First-principles data

LaBiO₂Te in P2₁/m, monoclinic / r2SCAN+SOC / calculated band gap: 1.47 eV
MnRu3Si4 in R3 / r²SCAN / bulk modulus: 200 GPa
HgSO4 in Pmn21, electrons / r2SCAN+SOC / highest power factor over relaxation time (300 K): 2.6 ×10¹⁰ W/(m K² s) / highest power factor over relaxation time (600 K): 7.2 ×10¹⁰ W/(m K² s) / highest power factor over relaxation time (900 K): 13 ×10¹⁰ W/(m K² s)
pyrochlore Lu₂Mn₂O₇ / r2SCAN+U / bulk over shear modulus: 1.71 / longitudinal sound speed: 6.91 km/s / transverse sound speed: 3.96 km/s / mean sound speed: 4.40 km/s / Debye temperature: 594 K / minimum lattice thermal conductivity: 1.7 W/(m K)
Zn₃FeTi₄O₁₂ in R3, rhombohedral / r²SCAN / bulk modulus: 195 GPa
HfNb₂Al in P4/mmm, tetragonal / GGA-PBEsol / resistivity times mean free path, ρλ (mean over directions): 10.42 10⁻¹⁶ Ω m² / resistivity times mean free path, ρλ (in the basal plane): 11.10 10⁻¹⁶ Ω m² / resistivity times mean free path, ρλ (along c): 9.293 10⁻¹⁶ Ω m² / Poisson's ratio (Hill average): 0.312
Ag₂CuSbSe₄ in I-42m, tetragonal / MACE-MPA-0 (machine-learned potential) (remark: without LO-TO splitting) / highest zone-center phonon: 189 cm⁻¹
Mg₁₄AlSn in Amm2, orthorhombic / r²SCAN / unscreened plasma energy of free electrons: 5.70 eV / least unscreened plasma energy over polarisations: 5.64 eV / lowest plasmon: 11.54 eV / plasmonic quality −ε1/ε2 at 633 nm: 2.4 / sunlight absorbed by an opaque piece: 12 % / daylight through a 10 nm film: 20 %